We ran r2SCAN+rVV10 on Rb2Te3 (Pnma) and found that its density is 4.58 g cm⁻³, its energy above the lowest-energy combination of other phases is -22 meV per atom and its cohesive energy is 2.69 eV per atom.
When Se78Ga22 glass is calculated with r2SCAN+rVV10 (remark: a learned potential made the glass), the density is 4.47 g cm⁻³.
When NbCr2C2 (R-3m) is calculated with r²SCAN, the density is 6.51 g cm⁻³, the energy above the lowest-energy combination of other phases is 36 meV per atom, the cohesive energy is 5.95 eV per atom and the DOS(EF) is 0.42 per eV per atom.
We ran a learned potential on Se58As29Ga8Si5 glass and found that its density is 4.171 g cm⁻³, its number density (ρN) is 33.712 atoms/nm³ and its mean coordination number ⟨r⟩ is 2.612.
When Na2O–Al2O3–SiO2–MgO glass (25.2 mol% Na2O, 23 mol% Al2O3, 29.6 mol% SiO2, 22.2 mol% MgO) is calculated with r2SCAN+rVV10 (remark: a learned potential made the glass), the density is 2.58 g cm⁻³.
When Au3LaSr (#63) is calculated with r²SCAN, the density is 10.10 g cm⁻³, the energy above the lowest-energy combination of other phases is 13 meV per atom, the cohesive energy is 4.05 eV per atom and the DOS(EF) is 0.49 per eV per atom.
When HoY7O12 (I212121) is calculated with r²SCAN, the density is 5.46 g cm⁻³ and the energy above the lowest-energy combination of other phases is 0 meV per atom.
We ran r²SCAN on Ba3Rh2IrO9 (R-3m) and found that its density is 7.59 g cm⁻³.
We ran GGA-PBEsol on Yb4Sb2O (I4/mmm) and found that its density is 9.527 g cm⁻³, its nearest-neighbor distance averaged over all atoms is 2.608 Å, its lattice parameter a is 4.581 Å, its length of lattice vector c is 15.81 Å and its d_avg (Yb site to first-shell neighbours) is 2.373 Å.
When HfO2–TiO2–Ta2O5 glass (66.3 mol% HfO2, 28.4 mol% TiO2, 5.3 mol% Ta2O5) is calculated with r2SCAN+rVV10 (remark: a learned potential made the glass), the density is 7.95 g cm⁻³.
When AgSbO3 (Fd-3m) is calculated with r²SCAN, the density is 6.81 g cm⁻³ and the energy above the lowest-energy combination of other phases is -55 meV per atom.
We ran r²SCAN on MoRh2O6 (#136) and found that its density is 6.85 g cm⁻³, its energy above the lowest-energy combination of other phases is -13 meV per atom, its cohesive energy is 5.16 eV per atom and its DOS(EF) is 0.27 per eV per atom.